When SrRu2O4 (I4_1/amd) is calculated with DFT (r2SCAN), the unit-cell volume (28 atoms) is 409.9 Å³ and the volume per atom is 14.64 Å³.